Calculated properties

| crystal | space group | functional | Frohlich coupling (hole) | Frohlich coupling (electron) |
|---|---|---|---|---|
| rock-salt SrO | Fm-3m | DFT-r2SCAN | 4.3 | 2.5 |